Calculations on monoclinic K2TaMo5S6 in Pm with r2SCAN+rVV10, from the Fermi surface yield a mean plasma frequency of 1.93 eV.
Calculations on WC-type MoC with r²SCAN yield a resistivity at 300 K of 8.5 μΩ cm. Experimentally, MoC (fcc, Fm-3m) has a resistivity of 49 μΩ cm.
Calculations on Y2O2BrCl in Pmma with PBE yield a density of 4.06 g/cm³, an energy above competing phases of 26 meV/atom and a cohesive energy of 5.91 eV/atom.
Calculations on monoclinic Sr3Cr2O8 in C2 (double counting: following, kelvin: 600) with PBEsol+DMFT at 600 K yield a magnetic ions' share of the states at the poorer edge of that gap of 0.0 %.
Calculations on rock-salt CaS in Fm-3m with PBEsol yield a Poisson's ratio (Hill average) of 0.222, a longitudinal speed of sound in a polycrystal of 6.631 km/s, a transverse speed of sound in a polycrystal of 3.963 km/s and an elastic Debye temperature of 463.7 K.
With r²SCAN, we obtain for tetragonal Pd6TlAl in P4/mmm a magnetic moment of 0.00 μB/atom.
Calculations on Hg2W2O7 in P-1 with r2SCAN with independent particles and HSE06's gap, where absorption reaches 1 per μm yield a photon energy at which absorption reaches 1 per μm of 3.58 eV.
With r2SCAN+U, we obtain for triclinic LiMoF6 in P-1 a density of 3.53 g/cm³ and an energy above competing phases of -26 meV/atom.